formula; space group; method; remark; result
glassy 79ZnO·21SnO2; -; r²SCAN+rVV10; a learned potential made the glass; "k_min(300 K) in the Cahill-Pohl model 0.93 W/m-K; Cahill minimum lattice thermal conductivity κ_min at high temperature 1.0 W/m-K; P-wave velocity V_P 5.07 km/s; transverse sound velocity v_t 2.48 km/s"
monoclinic SrThV2O6; P21/m; r²SCAN+U; -; formation energy -3.2 eV atom⁻¹
Zn2LuSbO6; C2/m; DFT (PBEsol); -; median photon energy of the optical transitions 8.161 eV
Ca5Au2Ge; I4/mcm; r2SCAN meta-GGA; -; "Ca 3d PDOS at E_F (states/eV/Ca atom) 0.28; Au 5d PDOS at E_F (states/eV/Au atom) 0.029; Ge 4s PDOS at E_F (states/eV/Ge atom) 0.011; Ge 4p PDOS at E_F (states/eV/Ge atom) 0.43"
cubic InGa3Sb4; P-43m; r²SCAN+rVV10; -; "band gap pressure coefficient 103 meV/GPa; calculated V(dE_g/dV) -5.44 eV; calculated dE_g^dir/d ln V -5.44 eV; bulk modulus B 52.8 GPa"
monoclinic MnNi4Zn; C2/m; r2SCAN meta-GGA; -; incompressibility 177 GPa
monoclinic magnesium metaborate (MgB2O4); C2/c; HSEsol; -; V/N 8 Å³ per atom
hexagonal NbPtAl; P-62m; PBEsol+DMFT; -; "maximum long-time d-shell magnetic moment in the paramagnetic phase 0.166 μ_B; largest instantaneous d-shell moment m_inst 1.755 μ_B; quasiparticle mass renormalization 1.106"